Simulation summary

* paraelectric SbSI [Pnma], neutral Sb interstitial, 24-atom cell, from the pure elements: r²SCAN+rVV10 formation energy 3.09 eV